According to r2SCAN, Sr2RhTeO6 in #12 has a ∂E_g/∂p of 7.1 meV/GPa, a computed band gap volume deformation potential of -0.83 eV, a computed change in the smallest direct energy gap per unit volumetric strain of -0.96 eV, a logarithmic volume derivative of the magnetic moment of 0.24 and a bulk modulus −V(∂P/∂V) of 116 GPa. According to r2SCAN, CsLiZrS3 in #63 has a ∂E_g/∂p of -16.5 meV/GPa, a computed band gap volume deformation potential of 0.58 eV, a computed change in the smallest direct energy gap per unit volumetric strain of 0.84 eV and a bulk modulus −V(∂P/∂V) of 34.8 GPa. According to r²SCAN+U, MnFeP4O12 in #15 has a ∂E_g/∂p of -4.9 meV/GPa, a computed band gap volume deformation potential of 0.29 eV, a computed change in the smallest direct energy gap per unit volumetric strain of 0.30 eV, a logarithmic volume derivative of the magnetic moment of 0.01 and a bulk modulus −V(∂P/∂V) of 60.0 GPa. According to r2SCAN, Sr4N2Se in #63 has a ∂E_g/∂p of 19.7 meV/GPa, a computed band gap volume deformation potential of -1.06 eV, a computed change in the smallest direct energy gap per unit volumetric strain of -1.64 eV and a bulk modulus −V(∂P/∂V) of 53.7 GPa. At the r²SCAN+U level, GaCrIrO6 in #102 shows a ∂E_g/∂p of -2.7 meV/GPa, a computed band gap volume deformation potential of 0.64 eV, a computed change in the smallest direct energy gap per unit volumetric strain of 0.63 eV, a logarithmic volume derivative of the magnetic moment of 1.19 and a bulk modulus −V(∂P/∂V) of 232 GPa. At the r2SCAN level, CaTe2O5 in Pbcn shows a ∂E_g/∂p of -20.0 meV/GPa, a computed band gap volume deformation potential of 0.90 eV, a computed change in the smallest direct energy gap per unit volumetric strain of 0.90 eV and a bulk modulus −V(∂P/∂V) of 44.8 GPa. According to r2SCAN, SmEr3S6 in #11 (remark: 4f levels left out) has a ∂E_g/∂p of -37.9 meV/GPa, a computed band gap volume deformation potential of 3.02 eV, a computed change in the smallest direct energy gap per unit volumetric strain of 3.02 eV and a bulk modulus −V(∂P/∂V) of 79.8 GPa. According to r²SCAN+rVV10, Ba2InAsO in #11 has a ∂E_g/∂p of -7.8 meV/GPa, a computed band gap volume deformation potential of 0.35 eV, a computed change in the smallest direct energy gap per unit volumetric strain of 0.44 eV and a bulk modulus −V(∂P/∂V) of 44.5 GPa. At the r2SCAN level, SrMgGe in #62 shows a ∂E_g/∂p of -34.4 meV/GPa, a computed band gap volume deformation potential of 1.46 eV, a computed change in the smallest direct energy gap per unit volumetric strain of 0.63 eV and a bulk modulus −V(∂P/∂V) of 42.4 GPa. According to r²SCAN+rVV10, chalcopyrite AgInSe2 in I-42d has a ∂E_g/∂p of 19.8 meV/GPa, a computed band gap volume deformation potential of -1.07 eV, a computed change in the smallest direct energy gap per unit volumetric strain of -1.07 eV and a bulk modulus −V(∂P/∂V) of 54.2 GPa. As measured, it has a pressure slope of the gap of 27 meV/GPa (300 K, absorption) and a bulk modulus of 42 GPa (chalcopyrite). According to r2SCAN, Ca6Ge2O in P21/c has a ∂E_g/∂p of -2.5 meV/GPa, a computed band gap volume deformation potential of 0.09 eV, a computed change in the smallest direct energy gap per unit volumetric strain of -3.81 eV and a bulk modulus −V(∂P/∂V) of 34.2 GPa. At the r²SCAN+U level, TaMoO4 in #65 shows a ∂E_g/∂p of -18.0 meV/GPa, a computed band gap volume deformation potential of 4.02 eV, a computed change in the smallest direct energy gap per unit volumetric strain of 3.71 eV, a logarithmic volume derivative of the magnetic moment of 0.27 and a bulk modulus −V(∂P/∂V) of 223 GPa. At the r²SCAN+rVV10 level, Sr5CaTe6 in #12 shows a ∂E_g/∂p of -68.7 meV/GPa, a computed band gap volume deformation potential of 2.56 eV, a computed change in the smallest direct energy gap per unit volumetric strain of 1.59 eV and a bulk modulus −V(∂P/∂V) of 37.3 GPa. At the r²SCAN+rVV10 level, Mg10PtBi4 in I4/m shows a ∂E_g/∂p of 63.6 meV/GPa, a computed band gap volume deformation potential of -2.71 eV, a computed change in the smallest direct energy gap per unit volumetric strain of -3.18 eV and a bulk modulus −V(∂P/∂V) of 42.6 GPa. According to r²SCAN+rVV10, C28H22N2Nd2O18 in #2 (remark: 4f levels left out) has a ∂E_g/∂p of -3.1 meV/GPa, a computed band gap volume deformation potential of 0.08 eV, a computed change in the smallest direct energy gap per unit volumetric strain of -0.14 eV and a bulk modulus −V(∂P/∂V) of 25.7 GPa. At the r2SCAN level, RuGa2 in #70 shows a ∂E_g/∂p of 2.4 meV/GPa, a computed band gap volume deformation potential of -0.42 eV, a computed change in the smallest direct energy gap per unit volumetric strain of -1.91 eV and a bulk modulus −V(∂P/∂V) of 176 GPa.